Ca3GeS4 (space group Pmm2) by r²SCAN => hull distance 61 meV/atom, cohesive energy 4.62 eV per atom, density 2.94 g/cm^3
PdNi₃La₂Sb₄ (space group P4/nmm, no. 129) by r²SCAN => net spin moment 0.0 Bohr magnetons per atom
WTe₂ (tungsten telluride) (space group R3m, no. 160) by optB88-vdW => V/N 27 A^3/atom
Mo₆YTe₈ (space group R3̄, no. 148), neutral V_Mo, Mo-rich chemical potentials by r²SCAN+rVV10 => E_f (unrelaxed) 2.16 eV, change in net magnetic moment 0.0 μB